Simulation summary

Crystal	Symmetry	Functional	Remark	Net moment [μB/formula unit]
trigonal Al2 Ge1 Ni9	P-3m1	vdW-DF2	another spin order may be lower	1.50
monoclinic Ba1 La1 Nb1 O6 V1	Pc	DFT-r2SCAN	-	0.00
cubic Be4 Pt1 Re1	F-43m	DFT-r2SCAN	the magnetic order is undecided	0.37
tetragonal Fe2 Pd2 Sc1 Zr3	I4mm	DFT-PBEsol	another spin order may be lower	1.15